Computed values

- La4Y26HgN30 [Pmmm]: r²SCAN elongation ratio of the Wulff shape 1, Wulff shape flatness 6.33, fraction of the Wulff shape covered by the predominant {hkl} family 76 %, mean surface energy of the equilibrium morphology 0.33 J/m², E_form (5 nm NP) -1.764 eV atom⁻¹, sphericity (Wulff construction) 0.54
- CsRbHf4Zr4N10 [P-3m1]: r²SCAN elongation ratio of the Wulff shape 1, Wulff shape flatness 8.92, fraction of the Wulff shape covered by the predominant {hkl} family 78 %, mean surface energy of the equilibrium morphology 0.29 J/m², sphericity (Wulff construction) 0.44
- CsRu2S2 [I4/mmm]: r2SCAN+rVV10 elongation ratio of the Wulff shape 1, Wulff shape flatness 1.78, fraction of the Wulff shape covered by the predominant {hkl} family 37 %, mean surface energy of the equilibrium morphology 0.768 J/m², E_form (5 nm NP) -0.580 eV atom⁻¹, sphericity (Wulff construction) 0.89